Simulation summary

cubic GaAs, antisite As on the Ga sublattice complexed with a Ga vacancy (As_Ga–V_Ga) by r2SCAN meta-GGA (remark: As_Ga–v_Ga can rearrange into a lower defect) -> (−1/0) thermodynamic transition level above the valence band edge 0.17 eV, (−2/−1) thermodynamic transition level above the valence band edge 0.96 eV
monoclinic Ta3LiO8 (space group C2/c), O interstitial (O_i) by HSE06 hybrid DFT -> (−2/0) thermodynamic transition level above the valence band edge 2.52 eV, (−2/0) thermodynamic transition level below the conduction band edge 2.42 eV
CuScS2 (space group P3m1), Sc on Cu's site by HSE06 hybrid DFT -> (+1/+2) thermodynamic transition level above the valence band edge 1.39 eV, (+1/+2) thermodynamic transition level below the conduction band edge 0.51 eV
Mg2NbN3 (space group C2/c), interstitial H by r2SCAN with HSE06 band edges -> (−1/+1) thermodynamic transition level above the valence band edge 1.94 eV, (−1/+1) thermodynamic transition level below the conduction band edge 0.37 eV